Calculated properties

Al2N8Si2Sr5 in Pbcn was studied in HSE06, where its theoretical Eg equals 3.72 eV. The (0001) surface of Au2In3 in P63/mmc was studied in r2SCAN, where its specific surface energy equals 0.66 J/m2. Within r2SCAN, Ba2Ge3MgPd4 in P-4m2 is found to have a formation enthalpy of -0.67 eV per atom. Within r2SCAN, BaLaO6RuZn in I-4 is found to have an electric field gradient Vzz at Ba of -6.70 ×10²¹ V/m², an EFG asymmetry parameter η at the Ba site of 0.04, an absolute value of eQV_zz/h at the barium nucleus of 38.2 MHz, a Ba NQR frequency ν_NQR (highest line) of 19.1 MHz, an electric field gradient Vzz at La of -13.6 ×10²¹ V/m² and an EFG asymmetry parameter η at the La site of 0.01. Electrons trapped by the film itself in amorphous GeO2 was studied in HSE06 (remark: this method failed its lab check; a learned potential made the glass), where its σ of ε(-1/-2) − E_VBM over sites equals 0.42 eV and its σ of ε(0/-2) − E_VBM over sites equals 0.41 eV. Within r2SCAN+rVV10, Cmcm Pd3Te2(021) on Pnma TiSi(110) is found to have a separation work of 2.39 J/m2, a shortest nearest-neighbor distance across the interface of 2.30 Å and a work function difference (film minus the substrate) of 0.44 eV. Within r2SCAN+rVV10, CdCeRbS3 in Cmcm is found to have an electric field gradient Vzz at Rb of -0.80 ×10²¹ V/m², an EFG asymmetry parameter η at the Rb site of 0.46, an absolute value of eQV_zz/h at the rubidium nucleus of 2.59 MHz, a Rb NQR frequency ν_NQR (highest line) of 1.34 MHz, an electric field gradient Vzz at Cd of -8.68 ×10²¹ V/m² and an EFG asymmetry parameter η at the Cd site of 0.07. Within r2SCAN+rVV10, the 193Ir Mössbauer spectrum of cubic Br6IrK2 is found to have an Ir Mössbauer isomer shift with respect to iridium metal of -1.20 mm/s and an Ir quadrupole splitting of 0.00 mm/s. Within r2SCAN, the (104) surface of Fe3NiAl4 in P4/mmm (ending in Fe3NiAl4 over Fe3NiAl4) is found to have a specific surface energy of 1.61 J/m2. Experimentally, unstrained MgTe (β, wurtzite, P63mc) has a band gap of 3.49 eV (direct). Within MS0, wurtzite MgTe in P6_3mc (under uniaxial strain of -4.5% in the [11-20] direction, other dimensions fixed) is found to have a theoretical minimum vertical band gap of 3.303 eV. Within HSE06 with spin–orbit coupling, ordered Cd0.5Zn0.5O in Pna2_1 is found to have a ratio of a-axis electrical conductivity to relaxation time at 900 K without doping of 0.00042 ×10¹⁸ per Ω m s, a b-axis electrical conductivity per relaxation time σ/τ of the undoped material at 900 K of 0.00042 ×10¹⁸ per Ω m s and an undoped conductivity σ along lattice vector c divided by scattering time τ at 900 K of 0.00041 ×10¹⁸ per Ω m s. Within r2SCAN+rVV10, IrS8Sn3 in R-3m is found to have a D(EF) of 0.69 per eV per atom. Within r2SCAN, CuErS2 in Pnma is found to have a mh* along b of 0.71 m_0, a hole effective mass along c of 1.4 m_0 and a m*h,a of 2.1 m_0. Within r2SCAN, Hf5Sb in Cmmm (at a pressure of 0.5 GPa) is found to have an a-axis lattice constant of 4.331 Å, a lattice parameter b of 14.04 Å, a cell parameter along the c axis of 4.275 Å, a crystallographic density Dx of 12.96 g cm⁻³, an average nearest-neighbour interatomic distance of 3.043 Å and a mean bond length between the Hf site and its 12 nearest neighbours of 3.130 Å. F6GeW in R-3 was studied in r2SCAN+U, where its electron effective mass m* equals 20.00 m_0. GaNaSe2 in I-42d was studied in PBEsol, where its frequency of the lowest Γ-point optical mode (negative values denote imaginary frequencies) equals 50.58 cm^-1, its mean clamped-ion dielectric constant equals 5.635 and its long-wavelength index of refraction (isotropic average) equals 2.374.